* intermetallic YCuZnAl2 (I4mm): r2SCAN cell volume V 176.0 Å³, number of formula units Z 2
* Nb7MoN8 (Pmm2): PBE unit cell volume 170.2 Å³, number of atoms in the cell 16
* Nb7V (I4/mmm): PBEsol volume of the unit cell (Z = 2) 271.5 Å³
* In2Sb2Se3Te3 (C2/m): rVV10 unit-cell volume (20 atoms) 606.6 Å³
* Cs2PbSF2 (Pmn21): r2SCAN cell volume (Z = 2) 329.5 Å³, volume per atom 27.46 Å³
* silver(I) selenate (P31m): rev-vdW-DF2 cell volume (Z = 1) 154.4 Å³
* Ir2Cu3Au3Be4 (P4/mmm): r2SCAN conventional cell volume 147.8 Å³, number of formula units Z 1
* Ta2WMoC4 (tantalum tungsten molybdenum carbide) (Pmm2): r2SCAN conventional cell volume 87.40 Å³, number of atoms in the cell 8, volume per atom 10.92 Å³
* Hf3S4Te2 (P3m1): LDA unit-cell volume (Z = 1) 205.7 Å³
* strontium hafnium oxide (Pnma): HSE06 unit cell volume (20 atoms) 273.0 Å³
* Ni2CuAl4 (C2/m): r2SCAN volume of the unit cell 188.8 Å³, number of atoms in the cell 14
* Cr2VO6 (chromium vanadium oxide) (Pna21): r²SCAN+U+rVV10 volume of the conventional unit cell 346.3 Å³, number of atoms in the cell 36
* Zr2O (zirconium oxide) (Pnnm): r2SCAN unit-cell volume (Z = 2) 95.28 Å³, volume per atom 15.88 Å³
* intermetallic NbRhCoAl (P4mm): r2SCAN volume of the unit cell (Z = 1) 54.09 Å³
* KHgNO3Cl2 (P63/mmc): SevenNet-l3i5 (machine-learned potential) volume of the unit cell 340.6 Å³, number of formula units Z 2
* BiSbTe3 (C2): PBE unit cell volume 746.8 Å³, number of formula units Z 4
* intermetallic NiHf2 (Fm-3m): MACE-MPA-0 (machine-learned potential) volume of the unit cell (Z = 4) 239.0 Å³
* Mg3ZnSn2O8 (magnesium zinc tin oxide) (R-3m): PBEsol unit cell volume (hexagonal axes) 476.8 Å³, number of formula units Z 3
* TaZr2C2N (P3m1): PBEsol unit cell volume 71.25 Å³, number of formula units Z 1, volume per atom 11.88 Å³
* BaSrAg2AsSb (Imm2): r2SCAN unit cell volume 681.9 Å³, number of formula units Z 4, volume per atom 28.41 Å³
* Hg4SSe2Te (C2/m): r²SCAN+SOC conventional cell volume 385.8 Å³, number of formula units Z 2
* intermetallic Ti5VCo6 (Immm): r2SCAN volume of the conventional unit cell (24 atoms) 314.9 Å³
* intermetallic HfTi3 (Imm2): PBE volume of the conventional unit cell 149.3 Å³, number of formula units Z 2
* InAl2Ga2As5 (indium aluminum gallium arsenide) (Imm2): HSE06 unit cell volume (20 atoms) 478.7 Å³, volume per atom 23.94 Å³
* NaPt2AlO6 (C2/m): r²SCAN+rVV10 unit-cell volume 490.4 Å³, number of atoms in the cell 40
* Ba2O(O2) (Pbcn): r2SCAN unit cell volume 378.8 Å³, number of formula units Z 4, volume per atom 18.94 Å³
* FeCo3 (P4/mmm): r2SCAN cell volume (4 atoms) 44.76 Å³
* Ca2HfZrO6 (calcium hafnium zirconium oxide) (P4/mmm): SevenNet-0 (machine-learned potential) unit cell volume (10 atoms) 141.3 Å³, volume per atom 14.13 Å³
* rock salt silver(I) bromide: r2SCAN cell volume (8 atoms) 193.5 Å³
* NiSb2 (Pnnm): PBE volume of the unit cell 129.6 Å³, number of atoms in the cell 6, volume per atom 21.61 Å³
* AgTlSe2 (I-42d): PBEsol cell volume (Z = 4) 454.5 Å³
* intermetallic TaW3Nb2 (Cmm2): r²SCAN+SOC cell volume V 202.4 Å³, number of formula units Z 2